Calculated properties

Sr₇O(BO₃)₄ [C2/c] / r2SCAN / energy above the convex hull 49 meV per atom / cohesive energy E_c 6.13 eV per atom / mass density 4.36 g/cm^3
Na₄Sr₂GeP₄ [Cc] / r²SCAN+rVV10 / energy above the convex hull 0.0 meV per atom / cohesive energy E_c 3.19 eV per atom / mass density 2.83 g/cm^3
TlInCr2O8·2H2O [C2/m] / r2SCAN / energy above the convex hull 0.0 meV per atom / cohesive energy E_c 4.25 eV per atom / mass density 4.41 g/cm^3 / DFT+SOC formation energy -1.505 eV per atom
BaNdFe₂O₅ [Pmma] / r²SCAN+U (remark: 4f levels left out) / energy above the convex hull 2 meV per atom / mass density 6.43 g/cm^3 / net magnetic moment excluding 4f moments 0.00 μB per formula unit
NaLi2AcBi2 [P-3m1] / r²SCAN+rVV10 / energy above the convex hull 0.0 meV per atom / cohesive energy E_c 3.08 eV per atom / mass density 6.99 g/cm^3 / DFT+SOC formation energy -0.846 eV per atom
Li4MgN3H3 [Imm2] / r2SCAN / energy above the convex hull 0.0 meV per atom / cohesive energy E_c 3.33 eV per atom / mass density 1.77 g/cm^3
Mg₃GaAs₃ [Pnma] / r2SCAN / energy above the convex hull 115 meV per atom / cohesive energy E_c 2.95 eV per atom / mass density 4.33 g/cm^3
RbScPo2 [R-3m] / r²SCAN+rVV10 / energy above the convex hull 0.0 meV per atom / cohesive energy E_c 3.68 eV per atom / mass density 6.30 g/cm^3 / DFT+SOC formation energy -1.101 eV per atom
BiAuIn₄Se₈ [R3m] / r²SCAN+rVV10 / energy above the convex hull 46 meV per atom / cohesive energy E_c 3.27 eV per atom / mass density 6.59 g/cm^3 / DFT+SOC formation energy -0.496 eV per atom
Sr3Ca3As4P2 [P-62m] / r²SCAN+rVV10 / energy above the convex hull 18 meV per atom / cohesive energy E_c 3.93 eV per atom / mass density 3.74 g/cm^3
CsCu₂Sc₃Se₆ [C2/m] / r2SCAN / energy above the convex hull 0.0 meV per atom / cohesive energy E_c 4.49 eV per atom / mass density 4.93 g/cm^3
C₇H₇CuNO₆ [C2/c] / r²SCAN+rVV10 / energy above the convex hull 157 meV per atom / cohesive energy E_c 4.99 eV per atom / mass density 2.24 g/cm^3